Task: estimate the r2SCAN result for Au1 Cu2 Pt5 Y2 [P4/mbm].
Answer: resistivity times mean free path along worst axis 22.8 ×10⁻¹⁶ Ω m²

Q: What does r2SCAN give for Ba1 Ga3 Pd1 [Cmcm]?
A: The resistivity times mean free path along worst axis is 27.5 ×10⁻¹⁶ Ω m².

Task: estimate the r2SCAN result for Sb1 Sc5 Se4 [Immm].
Answer: resistivity times mean free path along worst axis 17.4 ×10⁻¹⁶ Ω m²

Task: estimate the r2SCAN result for Zr3TaN4 [R-3m].
Answer: resistivity times mean free path along worst axis 8.02 ×10⁻¹⁶ Ω m²

Q: What does r2SCAN give for Fe2 Pd7 Pt2 [P$\bar{1}$]?
A: The resistivity times mean free path along worst axis is 16.1 ×10⁻¹⁶ Ω m² and the spin polarisation of current is 63 %.

Q: What does r2SCAN give for MgAg6Zn6 [Immm]?
A: The resistivity times mean free path along worst axis is 15.0 ×10⁻¹⁶ Ω m².

Task: estimate the r2SCAN result for NiFe2Se4 [Cm].
Answer: resistivity times mean free path along worst axis 43.6 ×10⁻¹⁶ Ω m² and spin polarisation of current 58 %

Q: What does r2SCAN give for Zr4InSiC2 [P-6m2]?
A: The resistivity times mean free path along worst axis is 29.2 ×10⁻¹⁶ Ω m².

Task: estimate the r2SCAN result for Al1 Pt1 Ta2 [P4mm].
Answer: resistivity times mean free path along worst axis 18.5 ×10⁻¹⁶ Ω m²

Q: What does r2SCAN give for Ca1 Ga2 Sr2 [R$\bar{3}$m]?
A: The resistivity times mean free path along worst axis is 49.2 ×10⁻¹⁶ Ω m².

Task: estimate the r2SCAN result for YFeGa2 [Cmmm].
Answer: resistivity times mean free path along worst axis 100 ×10⁻¹⁶ Ω m²

Task: estimate the r2SCAN result for Al3 Ca1 Rh2 [Cmcm].
Answer: resistivity times mean free path along worst axis 25.5 ×10⁻¹⁶ Ω m²